| formula | space group | functional | result |
|---|---|---|---|
| triclinic MoNi8Ir2 | P-1, no. 2 | r2SCAN | occupation n_4d per Mo atom 5.3; centroid of the occupied Mo 4d PDOS (EF = 0) -3.59 eV; occupation n_3d per Ni atom 8.8; centroid of the occupied Ni 3d PDOS (EF = 0) -2.18 eV; occupation n_5d per Ir atom 8.0; centroid of the occupied Ir 5d PDOS (EF = 0) -3.82 eV |
| monoclinic Pt3BBi | C2/m, no. 12 | r2SCAN | occupation n_6p per Bi atom 2.9; centroid of the occupied Bi 6p PDOS (EF = 0) -4.40 eV |